Computed values

We ran HSE06 hybrid DFT on ErTe₂Tl in R3̄m (remark: not the ground state; doubtful: the run may have ended in a false, metastable or unconverged electronic or spin state) and found that its cell volume (hexagonal axes) is 415.4 Å³, its number of formula units Z is 3 and its volume per atom is 34.62 Å³.